HSE06+D3 predicts that C$_2$Cl$_2$FNS (P2$_1$2$_1$2$_1$) has a unit cell volume of 585.1 Å³ and a number of formula units Z of 4.
DFT (r2SCAN) gives Ag$_4$Al$_2$LaMg (R$\bar{3}$m) a cell volume V (hexagonal axes, 24 atoms) of 480.5 Å³ and a volume per atom of 20.02 Å³.
r2SCAN+D4 predicts that N2S3O2 (P21) has a volume of the unit cell (Z = 2) of 242.9 Å³ and a volume per atom of 17.35 Å³.
DFT (LDA) predicts that CoNi2Sn8 (P-1) has a volume of the unit cell (Z = 1) of 228.1 Å³.
DFT (LDA) gives TlGeI3 (Cmcm) a unit-cell volume of 666.8 Å³, a number of formula units Z of 4 and a volume per atom of 33.34 Å³.
DFT-PBEsol predicts that CsAuC2 (P4/mmm) has a unit cell volume (4 atoms) of 115.8 Å³.
hybrid DFT (HSE06) gives Mo$_4$O$_{15}$Y$_2$ (P2$_1$/c) a conventional cell volume of 681.2 Å³ and a number of atoms in the cell of 42.
DFT (r2SCAN) predicts that As$_2$CuLa (P4/nmm) has a unit cell volume (Z = 2) of 167.1 Å³ and a volume per atom of 20.89 Å³.
DFT (r2SCAN) gives La$_2$O$_{11}$Ti$_4$ (P6$_3$/m) a conventional cell volume of 385.2 Å³ and a number of atoms in the cell of 34.
PET-MAD-S 1.6 (machine-learned potential) predicts that BaClI (F$\bar{4}$3m) has a unit cell volume of 490.8 Å³ and a number of formula units Z of 4.
HISS predicts that InO$_4$V (I4$_1$/a) has a volume of the unit cell of 257.7 Å³ and a number of atoms in the cell of 24.
r2SCAN+rVV10 gives Bi$_7$InS$_{12}$ (Pm) a cell volume V (20 atoms) of 494.6 Å³ and a volume per atom of 24.73 Å³.